Simulation summary

r²SCAN gives trigonal Sc₃UCo₆Ge₂ [P3m1, #156] ((0001) plane strained biaxially by +1%) a perpendicular strain ε⊥ along the (0001) normal of -0.760 %.